Calculated properties

| Compound | Symmetry | Theory | Result |
|---|---|---|---|
| BaAgAu2Zn | I-4m2 | r2SCAN | principal EFG component Vzz at the Ba site 4.32 ×10²¹ V/m²; EFG asymmetry parameter η at the Ba site 0.00; Ba quadrupolar coupling constant CQ (absolute value) 24.6 MHz; highest NQR transition frequency for Ba 12.3 MHz; principal EFG component Vzz at the Ag site 2.57 ×10²¹ V/m²; EFG asymmetry parameter η at the Ag site 0.00 |
| Fe2V3P6O24Te | P1 | r²SCAN+U | principal EFG component Vzz at the Te site -7.08 ×10²¹ V/m²; EFG asymmetry parameter η at the Te site 0.28 |
| Ta4AuGaC2 | P-6m2 | r2SCAN | principal EFG component Vzz at the Ga site -14.3 ×10²¹ V/m²; EFG asymmetry parameter η at the Ga site 0.00; Ga quadrupolar coupling constant CQ (absolute value) 59.2 MHz; highest NQR transition frequency for Ga 29.6 MHz; EFG asymmetry parameter η at the C site 0.00 |
| Mn2Pd9Sb | P4/mmm | r2SCAN | principal EFG component Vzz at the Mn site 0.20 ×10²¹ V/m²; EFG asymmetry parameter η at the Mn site 0.00; Mn quadrupolar coupling constant CQ (absolute value) 1.57 MHz; highest NQR transition frequency for Mn 0.470 MHz; principal EFG component Vzz at the Sb site 0.80 ×10²¹ V/m²; EFG asymmetry parameter η at the Sb site 0.00 |
| ordered Rb0.5K0.5F3 | C2/m | r2SCAN | principal EFG component Vzz at the Rb site 7.17 ×10²¹ V/m²; EFG asymmetry parameter η at the Rb site 0.22; Rb quadrupolar coupling constant CQ (absolute value) 23.1 MHz; highest NQR transition frequency for Rb 11.7 MHz; principal EFG component Vzz at the K site 3.18 ×10²¹ V/m²; EFG asymmetry parameter η at the K site 0.25 |
| TiV2Pt | Ama2 | r2SCAN | principal EFG component Vzz at the Ti site 2.80 ×10²¹ V/m²; EFG asymmetry parameter η at the Ti site 0.22; Ti quadrupolar coupling constant CQ (absolute value) 16.7 MHz; highest NQR transition frequency for Ti 3.56 MHz |
| Hf4Co5Zn | P4/mmm | r2SCAN | principal EFG component Vzz at the Zn site -1.81 ×10²¹ V/m²; EFG asymmetry parameter η at the Zn site 0.00; Zn quadrupolar coupling constant CQ (absolute value) 5.33 MHz; highest NQR transition frequency for Zn 1.60 MHz |
| Y4Rh2CuGa | P4/mmm | r2SCAN | principal EFG component Vzz at the Y site -0.28 ×10²¹ V/m²; EFG asymmetry parameter η at the Y site 1; principal EFG component Vzz at the Cu site 0.11 ×10²¹ V/m²; EFG asymmetry parameter η at the Cu site 0.00; Cu quadrupolar coupling constant CQ (absolute value) 0.575 MHz; highest NQR transition frequency for Cu 0.287 MHz |
| Pd2PtZn9 | P-1 | r2SCAN | principal EFG component Vzz at the Pd site 2.67 ×10²¹ V/m²; EFG asymmetry parameter η at the Pd site 0.84; Pd quadrupolar coupling constant CQ (absolute value) 42.6 MHz; highest NQR transition frequency for Pd 11.6 MHz |
| CaSn3S4 | Cmmm | r2SCAN | principal EFG component Vzz at the Ca site -0.13 ×10²¹ V/m²; Ca quadrupolar coupling constant CQ (absolute value) 0.132 MHz; highest NQR transition frequency for Ca 0.028 MHz |
| CuPO3 | R-3 | r2SCAN | principal EFG component Vzz at the Cu site -6.94 ×10²¹ V/m²; EFG asymmetry parameter η at the Cu site 0.44; Cu quadrupolar coupling constant CQ (absolute value) 36.9 MHz; highest NQR transition frequency for Cu 19.1 MHz; principal EFG component Vzz at the P site -6.84 ×10²¹ V/m²; EFG asymmetry parameter η at the P site 0.58 |
| Ti10Ge6C | P-31m | r2SCAN | principal EFG component Vzz at the Ge site 9.20 ×10²¹ V/m²; EFG asymmetry parameter η at the Ge site 0.84; Ge quadrupolar coupling constant CQ (absolute value) 43.6 MHz; highest NQR transition frequency for Ge 6.83 MHz; principal EFG component Vzz at the C site -0.31 ×10²¹ V/m²; EFG asymmetry parameter η at the C site 0.00 |
| Cs2HgI2F2 | I4/mmm | r²SCAN+rVV10 | principal EFG component Vzz at the Cs site 6.87 ×10²¹ V/m²; EFG asymmetry parameter η at the Cs site 0.00; Cs quadrupolar coupling constant CQ (absolute value) 0.570 MHz; highest NQR transition frequency for Cs 0.122 MHz; principal EFG component Vzz at the I site 55.9 ×10²¹ V/m²; EFG asymmetry parameter η at the I site 0.00 |
| Nd4Si3S12 | R3c | r2SCAN | principal EFG component Vzz at the Si site 1.97 ×10²¹ V/m²; EFG asymmetry parameter η at the Si site 0.79 |
| Y2Zn3Ge4 | Cmce | r2SCAN | principal EFG component Vzz at the Y site 0.96 ×10²¹ V/m²; EFG asymmetry parameter η at the Y site 0.23 |
| ordered LaPd2Ge1.5Si0.5 | P-4m2 | r2SCAN | principal EFG component Vzz at the La site 1.88 ×10²¹ V/m²; EFG asymmetry parameter η at the La site 0.41; La quadrupolar coupling constant CQ (absolute value) 9.37 MHz; highest NQR transition frequency for La 1.97 MHz; principal EFG component Vzz at the Si site -3.77 ×10²¹ V/m²; EFG asymmetry parameter η at the Si site 0.00 |
| GaV3O9 | C2/c | r2SCAN | principal EFG component Vzz at the Ga site 1.74 ×10²¹ V/m²; EFG asymmetry parameter η at the Ga site 0.96; Ga quadrupolar coupling constant CQ (absolute value) 7.18 MHz; highest NQR transition frequency for Ga 4.10 MHz |
| Hf4FeCo3 | I4/mmm | r2SCAN | principal EFG component Vzz at the Hf site 0.93 ×10²¹ V/m²; EFG asymmetry parameter η at the Hf site 0.84; Hf quadrupolar coupling constant CQ (absolute value) 75.9 MHz; highest NQR transition frequency for Hf 15.0 MHz; principal EFG component Vzz at the Fe site -0.04 ×10²¹ V/m²; EFG asymmetry parameter η at the Fe site 0.00 |
| CuBe2F6 | C2/c | r²SCAN+U | principal EFG component Vzz at the Cu site -25.2 ×10²¹ V/m²; EFG asymmetry parameter η at the Cu site 0.03; Cu quadrupolar coupling constant CQ (absolute value) 134 MHz; highest NQR transition frequency for Cu 67.1 MHz; principal EFG component Vzz at the Be site 0.16 ×10²¹ V/m²; EFG asymmetry parameter η at the Be site 0.26 |
| Fr2ZnGe | Cmcm | r2SCAN | principal EFG component Vzz at the Fr site -11.7 ×10²¹ V/m²; EFG asymmetry parameter η at the Fr site 0.22; principal EFG component Vzz at the Zn site -13.8 ×10²¹ V/m²; EFG asymmetry parameter η at the Zn site 0.35; Zn quadrupolar coupling constant CQ (absolute value) 40.8 MHz; highest NQR transition frequency for Zn 12.0 MHz |
| Gd2TiO5 | Pnma | r2SCAN | principal EFG component Vzz at the Ti site -4.63 ×10²¹ V/m²; EFG asymmetry parameter η at the Ti site 0.01; Ti quadrupolar coupling constant CQ (absolute value) 27.7 MHz; highest NQR transition frequency for Ti 5.93 MHz |
| Sr3Pd2Zn4 | C2/m | r2SCAN | principal EFG component Vzz at the Pd site 6.12 ×10²¹ V/m²; EFG asymmetry parameter η at the Pd site 0.33; Pd quadrupolar coupling constant CQ (absolute value) 97.7 MHz; highest NQR transition frequency for Pd 28.7 MHz |
| CaLaY2Ru | P4/mmm | r2SCAN | principal EFG component Vzz at the Ca site -0.17 ×10²¹ V/m²; EFG asymmetry parameter η at the Ca site 0.00; Ca quadrupolar coupling constant CQ (absolute value) 0.166 MHz; highest NQR transition frequency for Ca 0.036 MHz; principal EFG component Vzz at the La site 1.68 ×10²¹ V/m²; EFG asymmetry parameter η at the La site 0.00 |
| La2Rh3Bi2 | I213 | r2SCAN | principal EFG component Vzz at the La site -2.95 ×10²¹ V/m²; EFG asymmetry parameter η at the La site 0.00; La quadrupolar coupling constant CQ (absolute value) 14.7 MHz; highest NQR transition frequency for La 3.15 MHz; principal EFG component Vzz at the Rh site -11.2 ×10²¹ V/m²; EFG asymmetry parameter η at the Rh site 0.01 |